[HSE06 hybrid DFT] lanthanum oxide (La2O3) (P-3m1), carbon diffusing interstitially, hexagonal, doubly negative: migration energy for two-dimensional diffusion in the (0 0 1) plane = 2.02 eV